Cs2 Rh3 Ru1 Sb4 [C222] by r2SCAN+rVV10 → unit cell volume 552.8 Å³, number of atoms in the cell 20
Mg2ZrS3O [Cm] by MACE-MPA-0 (machine-learned potential) → unit cell volume (14 atoms) 299.8 Å³, volume per atom 21.42 Å³
Ge3 Te4 [R-3m] by rev-vdW-DF2 → unit cell volume (hexagonal axes) 577.5 Å³, number of atoms in the cell 21
shandite-type Ni3Sn2S2 [R-3m] by PET-MAD-S 1.6 (machine-learned potential) → cell volume (hexagonal axes) 344.4 Å³, number of atoms in the cell 21, volume per atom 16.40 Å³
Cd1 Se4 Sn1 Tl2 [I-42m] by r2SCAN+rVV10 → cell volume V (Z = 2) 445.6 Å³
Na2O [Pn-3m] by MACE-MPA-0 (machine-learned potential) → unit-cell volume (Z = 2) 126.7 Å³
Cs2NbF4 [I4/mmm] by DFT-HSE06 → unit cell volume 296.8 Å³, number of formula units Z 2, volume per atom 21.20 Å³
Co1 Ni2 Pt1 Si4 [P21/m] by DFT-PBE → cell volume V 207.2 Å³, number of formula units Z 2, volume per atom 12.95 Å³